{"formula": "InY2N3", "sg": "P-3m1, #164", "xc": "r2SCAN", "volume of the conventional unit cell [Å³]": 83.63, "number of atoms in the cell": 6}
{"formula": "Th2AsON", "sg": "I-4m2, #119", "xc": "r²SCAN+rVV10", "unit-cell volume (10 atoms) [Å³]": 194.0}